Sm2Mo2C3 (C2/m)
functional: r²SCAN
density of states at the Fermi level: 0.44 per eV per atom
γ_bare: 7.28 mJ/(mol K²)
density ρ: 8.04 g/cm³

RuIr3(110) slab (P4/mmm), t_film = 3.8 Å
functional: PBEsol+DMFT
Sommerfeld coefficient γ: 19.856 mJ/(mol K²)